Calculated properties

Task: estimate the HSE06+D3(BJ) result for TaS2 in R-3m.
Answer: calculated Eg 0.00 eV

Task: estimate the HSE06 hybrid DFT result for CsAuCl4 in C2/c.
Answer: calculated Eg 3.03 eV

Q: What does PBEsol+DMFT give for Co₂PtMn in Pmmm (remark: not the ground state)?
A: The calculated Eg is 0.00 eV.

Task: estimate the HSE06 hybrid DFT result for RbInPo2 in I4/mcm.
Answer: calculated Eg 1.35 eV